Task: estimate the SevenNet-l3i5 (machine-learned potential) result for Ti₃MoSi₂ (Cmmm, No. 65).
Answer: lowest optical phonon at the zone centre (negative if imaginary) 106.7 cm⁻¹

Task: estimate the r2SCAN meta-GGA result for Nowotny–Juza LiZnP.
Answer: electronic permittivity by r2SCAN 8.75

Task: estimate the r2SCAN+U result for NaTi₃RuV₂O₁₄ (Cm, No. 8).
Answer: volume 11.6 Å³/atom

Q: What does r2SCAN meta-GGA give for Sr₂AgAu₆Ga (C2/m, No. 12)?
A: The permittivity at 633 nm (ε1) is -8.7 and the permittivity at 633 nm (ε2) is 17.

Q: What does GGA-PBEsol give for Sc₂ZrCo₃ (P4/mmm, No. 123) (remark: without LO-TO splitting)?
A: The highest zone-center phonon frequency is 298 cm-1.

Task: estimate the r2SCAN+rVV10 result for Bi₂MnHfS₆ (P2₁/c, No. 14).
Answer: largest atomic moment 4.30 μB, magnetisation 0.00 T and lead of parallel spins over the best other order -9 meV per magnetic atom

Q: What does r2SCAN meta-GGA give for Zr5BiAs2 (I4/mcm)?
A: The colour CIELAB (L*) is 74, the colour CIELAB (a*) is 3, the colour CIELAB (b*) is 5 and the colour CIELAB (C*) is 6.

Task: estimate the r2SCAN meta-GGA result for FeCo2Pt6 (Fmmm).
Answer: log moment slope with log volume 0.31 and hydrostatic bulk modulus 233 GPa